First-principles data

Crystal, Space group, Method, Result
CdK4P2, R-3m, r2SCAN meta-GGA, conventional cell volume (hexagonal axes) 757.9 Å³; number of atoms in the cell 21
Sr4TcO6, R-3c, r2SCAN meta-GGA, conventional cell volume (hexagonal axes) 988.7 Å³; number of formula units Z 6